{"compound": "Bi6As10O23", "space_group": "P1", "method": "DFT (r2SCAN)", "magnetic moment [μB/atom]": 0.00}
{"compound": "YNbF₆", "space_group": "P1̄", "method": "r2SCAN+rVV10", "magnetic moment [μB/atom]": 0.00}
{"compound": "C16H34Cu2N8O2PtS4", "space_group": "P-1", "method": "r2SCAN+rVV10", "magnetic moment [μB/atom]": 0.03}
{"compound": "KNa₅AlAs₃", "space_group": "P1̄", "method": "DFT (r2SCAN)", "magnetic moment [μB/atom]": 0.00}
{"compound": "Pd3CuGa4", "space_group": "R3", "method": "DFT (r2SCAN)", "magnetic moment [μB/atom]": 0.00}
{"compound": "Bi2ZrO6", "space_group": "P312", "method": "DFT (r2SCAN)", "magnetic moment [μB/atom]": 0.00}
{"compound": "Ni", "space_group": "R-3m", "expt.": "Ni (Fm-3m): saturation moment per atom = 0.6 μB (bulk)", "method": "DFT (r2SCAN)", "magnetic moment [μB/atom]": 0.73}
{"compound": "CsAgMoBr₆", "space_group": "C2", "method": "r2SCAN+U+rVV10", "magnetic moment [μB/atom]": 0.00}
{"compound": "ZnBeS₂", "space_group": "Pmc2₁", "method": "DFT (r2SCAN)", "magnetic moment [μB/atom]": 0.00}
{"compound": "KMgPuCl6", "space_group": "P-31c", "method": "r2SCAN+rVV10", "magnetic moment [μB/atom]": 0.56}
{"compound": "CsTlCo₂Br₈", "space_group": "P1̄", "method": "r2SCAN+U+rVV10", "magnetic moment [μB/atom]": 0.00}
{"compound": "Na₂EuSiO₄", "space_group": "I4̄2m", "method": "DFT (r2SCAN)", "magnetic moment [μB/atom]": 0.88}
{"compound": "UAm₃O₇", "space_group": "Cmcm", "method": "r2SCAN+U", "magnetic moment [μB/atom]": 1.73}
{"compound": "CePu₂O₄", "space_group": "Fd3̄m", "method": "r2SCAN+U", "magnetic moment [μB/atom]": 1.71}
{"compound": "Ti₃MoC₄", "space_group": "R3̄m", "method": "DFT (r2SCAN)", "magnetic moment [μB/atom]": 0.00}
{"compound": "TaV2C", "space_group": "P4/nmm", "method": "DFT (r2SCAN)", "magnetic moment [μB/atom]": 0.00}
{"compound": "Sc₂Si₅Sb₃", "space_group": "R3̄m", "method": "r2SCAN+rVV10", "magnetic moment [μB/atom]": 0.00}
{"compound": "Sc₈C₂O", "space_group": "C2/m", "method": "DFT (r2SCAN)", "magnetic moment [μB/atom]": 0.00}
{"compound": "K₃Ra₂UO₆", "space_group": "C2/m", "method": "r2SCAN+U", "magnetic moment [μB/atom]": 0.08}
{"compound": "NiF₃", "space_group": "R3̄", "method": "r2SCAN+U", "magnetic moment [μB/atom]": 0.25}
{"compound": "K3GdBr3Cl3", "space_group": "R3", "method": "r2SCAN+rVV10", "magnetic moment [μB/atom]": 0.70}
{"compound": "CuCoPd2As2", "space_group": "P-4m2", "method": "HISS", "remark": "doubtful: the cell isn't fully relaxed", "magnetic moment [μB/atom]": 0.29}
{"compound": "RhCu", "space_group": "Pm3̄m", "method": "r2SCAN+SOC", "magnetic moment [μB/atom]": 0.58}
{"compound": "Ti₂CoNi", "space_group": "P4/mmm", "method": "DFT-PBEsol", "magnetic moment [μB/atom]": 0.00}
{"compound": "SrNiTeO₆", "space_group": "P312", "method": "r2SCAN+rVV10", "magnetic moment [μB/atom]": 0.00}
{"compound": "Pd3Pt3CoAl2", "space_group": "Cm", "method": "SOGGA", "magnetic moment [μB/atom]": 0.25}
{"compound": "LiFeGa₂Mo₂O₈", "space_group": "Cm", "method": "r2SCAN+U", "magnetic moment [μB/atom]": 0.00}
{"compound": "Mg3CrAu12", "space_group": "P4/mmm", "method": "DFT (r2SCAN)", "magnetic moment [μB/atom]": 0.28}
{"compound": "TiRh", "space_group": "P4/mmm", "method": "SCAN", "magnetic moment [μB/atom]": 0.00}
{"compound": "Li2TiO2", "space_group": "P3m1", "method": "DFT (r2SCAN)", "remark": "the magnetic order is undecided", "magnetic moment [μB/atom]": 0.00}
{"compound": "PdRuIr2Te8", "space_group": "P21/m", "method": "r2SCAN+rVV10", "magnetic moment [μB/atom]": 0.00}
{"compound": "Co₂RuZnC", "space_group": "P4/mmm", "method": "DFT (r2SCAN)", "magnetic moment [μB/atom]": 0.00}